Crystal, Space group, Theory, Result
MgIr2B2 (magnesium iridium boride), P4/nmm, r2SCAN, cell volume (10 atoms) 122.2 Å³
AgMoIO6, P-421m, r2SCAN+rVV10, cell volume (18 atoms) 255.2 Å³
hexagonal CdSe, -, r2SCAN+rVV10, cell volume (Z = 2) 113.7 Å³
NbS2, I41/a, PBEsol, cell volume 1915 Å³; number of atoms in the cell 96
KAgZrTe3, Cmcm, r2SCAN+rVV10, cell volume 719.8 Å³; number of formula units Z 4
In2Al3N5 (indium aluminum nitride), R3m, PBEsol, cell volume (hexagonal axes) 371.8 Å³; number of formula units Z 3
LaRuB (lanthanum ruthenium boride), P4/nmm, PBE, cell volume (Z = 2) 125.5 Å³; volume per atom 20.92 Å³
Zr2SiN, R-3m, r2SCAN, "cell volume (hexagonal axes, Z = 3) 188.1 Å³"
In4Sb3P, P-43m, PET-OMAD-S (machine-learned potential), cell volume 256.5 Å³; number of formula units Z 1
C15 TiCo2, -, CHGNet 0.3.0 (machine-learned potential), cell volume 292.4 Å³; number of formula units Z 8; volume per atom 12.19 Å³
Mg3CdTe3S, R3m, r2SCAN, cell volume (hexagonal axes) 746.3 Å³; number of formula units Z 3
Cs3ErTe3, C2/m, HSE06, cell volume (Z = 4) 1511 Å³
beta-HgS, F-43m, LDA, cell volume 198.8 Å³; number of formula units Z 4
intermetallic Ta9Au2, I4/mmm, r2SCAN, cell volume 391.8 Å³; number of formula units Z 2
NaAlSSe, R3m, SevenNet-0 (machine-learned potential), "cell volume (hexagonal axes, 12 atoms) 238.4 Å³; volume per atom 19.87 Å³"
L21 YAu2In, -, r2SCAN, cell volume (16 atoms) 335.8 Å³
intermetallic Nb2Cu3Ag, R-3m, PET-OMat-S (machine-learned potential), cell volume (hexagonal axes) 269.4 Å³; number of formula units Z 3
(H5O2)2(SeO4), P-421c, r2SCAN+rVV10, cell volume (38 atoms) 356.1 Å³; volume per atom 9.370 Å³
intermetallic PdAgAu, I41/amd, r2SCAN, cell volume (Z = 8) 396.0 Å³
Tl2BiOF5, I4mm, SevenNet-0 (machine-learned potential), cell volume 382.9 Å³; number of atoms in the cell 18; volume per atom 21.27 Å³
Tl2VO3 (thallium vanadium oxide), P21/m, r2SCAN+U, cell volume (Z = 2) 215.5 Å³; volume per atom 17.96 Å³
Ca3Al2Si3O12 garnet, -, revPBE+D3, cell volume 1672 Å³; number of atoms in the cell 160
epsilon-NiIn, -, r2SCAN, cell volume (6 atoms) 102.1 Å³
Al5InAs6 (aluminum indium arsenide), P-31m, PBEsol, cell volume 226.6 Å³; number of formula units Z 1; volume per atom 18.88 Å³
Mg2GeSn, I4/mmm, r2SCAN, cell volume 168.7 Å³; number of atoms in the cell 8
In4GaAl3P8 (indium gallium aluminum phosphide), I-4m2, PBEsol, cell volume 727.0 Å³; number of formula units Z 2
PuP2O7, Pa-3, r2SCAN, cell volume 682.0 Å³; number of atoms in the cell 40
TaCr2CN2, P3m1, r2SCAN, cell volume 54.95 Å³; number of formula units Z 1
TiMnCoSn, F-43m, r2SCAN-L, cell volume (Z = 4) 220.7 Å³
BiCu6O8 (bismuth copper oxide), Fm-3m, r2SCAN+U, cell volume (60 atoms) 811.8 Å³
CoBr2 (cobalt bromide), P-3m1, rev-vdW-DF2, cell volume (Z = 1) 70.84 Å³; volume per atom 23.61 Å³
TaSiC2, P3m1, rev-vdW-DF2, cell volume 98.64 Å³; number of formula units Z 2